DFT results

At the r2SCAN level, the carbon-tungsten pair (C_O–W_In) in bixbyite In2O3 (remark: C_O–W_In(+5) has rearranged away from the named sites; the host may rearrange around C_O–W_In(+5); C_O–W_In(+5) may not be converged; a level of C_O–W_In may be missing) shows a metastable (5+/4+) level relative to the valence band maximum of 0.43 eV.

At the r2SCAN level, N on O's site next to a vacancy of O in wurtzite ZnO [P63mc] shows a metastable (+/0) level relative to the valence band maximum of 1.35 eV and a metastable (0/-) level relative to the valence band maximum of 0.95 eV.

At the r2SCAN level, the beryllium-fluorine pair (Be_Ga–F_N) in GaN shows a metastable (0/-) level relative to the valence band maximum of 2.12 eV.

According to PBE0, the magnesium-strontium pair (Mg_Hf–Sr_Hf) in monoclinic HfO2 (remark: Mg_Hf–Sr_Hf(-4) may not be converged) has a metastable (3-/4-) level relative to the valence band maximum of 2.68 eV.

At the r2SCAN level, the lanthanum-phosphorus pair (La_Hf–P_Si) in hafnon (HfO4Si) (remark: La_Hf–P_Si(-4) has rearranged away from the named sites; some electrons of La_Hf–P_Si(-4) may be the host's own; La_Hf–P_Si(-4) may not be converged) shows a metastable (3-/4-) level relative to the valence band maximum of 5.35 eV.

At the HSE06 level, the silicon-fluorine pair (Si_C–F_i) in 4H-CSi shows a metastable (3+/2+) level relative to the valence band maximum of 1.02 eV, a metastable (3+/2+) level's depth below the conduction band minimum of 2.12 eV, a metastable (2+/+) level relative to the valence band maximum of 0.19 eV, a metastable (2+/+) level's depth below the conduction band minimum of 2.95 eV, a metastable (+/0) level relative to the valence band maximum of 1.90 eV and a metastable (+/0) level's depth below the conduction band minimum of 1.24 eV.

At the HSE06 level, the nitrogen-sulfur pair (N_O–S_O) in beta-Ga2O3 [No. 12] shows a metastable (+/0) level relative to the valence band maximum of 3.41 eV, a metastable (+/0) level's depth below the conduction band minimum of 0.77 eV, a metastable (0/-) level relative to the valence band maximum of 2.47 eV and a metastable (0/-) level's depth below the conduction band minimum of 1.71 eV.

According to HSE06, the carbon-phosphorus pair (C_Si–P_Si) in beta-N4Si3 has a metastable (-/2-) level relative to the valence band maximum of 4.65 eV, a metastable (-/2-) level's depth below the conduction band minimum of 1.12 eV, a metastable (2-/3-) level relative to the valence band maximum of 4.51 eV and a metastable (2-/3-) level's depth below the conduction band minimum of 1.27 eV.

At the r2SCAN level, the vacancy-vacancy pair (V_O–V_Zr) in m-O2Zr (remark: the host may rearrange around v_O–v_Zr(0)) shows a metastable (0/-) level relative to the valence band maximum of 1.12 eV.

At the HSE06 level, Y on Al's site next to interstitial H in wurtzite AlN [P63mc] shows a metastable (+/0) level relative to the valence band maximum of 4.68 eV, a metastable (+/0) level's depth below the conduction band minimum of 0.92 eV, a metastable (0/-) level relative to the valence band maximum of 2.12 eV and a metastable (0/-) level's depth below the conduction band minimum of 3.48 eV.

According to HSE06, N on O's site next to N on O's site in hexagonal La2O3 [P-3m1] (remark: a level of N_O–N_O may be missing) has a metastable (6+/5+) level relative to the valence band maximum of 1.48 eV, a metastable (6+/5+) level's depth below the conduction band minimum of 3.83 eV, a metastable (2+/+) level relative to the valence band maximum of 3.09 eV, a metastable (2+/+) level's depth below the conduction band minimum of 2.21 eV, a metastable (+/0) level relative to the valence band maximum of 3.21 eV and a metastable (+/0) level's depth below the conduction band minimum of 2.10 eV.

According to HSE06, the indium-hydrogen pair (In_Cd–H_i) in CdTe has a metastable (2+/+) level relative to the valence band maximum of 1.06 eV, a metastable (2+/+) level's depth below the conduction band minimum of 0.45 eV, a metastable (+/0) level relative to the valence band maximum of 0.46 eV and a metastable (+/0) level's depth below the conduction band minimum of 1.05 eV.

At the HSE06 level, magnesium substituting for titanium (Mg_Ti) in tetragonal O3SrTi [No. 140] (remark: sensitive to the host's soft mode; the perfect host can distort, which the reference lacks; the host may rearrange around Mg_Ti(0)) shows a metastable (0/-) level relative to the valence band maximum of 1.05 eV and a metastable (0/-) level's depth below the conduction band minimum of 2.34 eV.

According to PBE0, phosphorus substituting for silicon (P_Si) in alpha-quartz O2Si has a metastable (+/0) level relative to the valence band maximum of 6.79 eV and a metastable (0/-) level relative to the valence band maximum of 6.05 eV.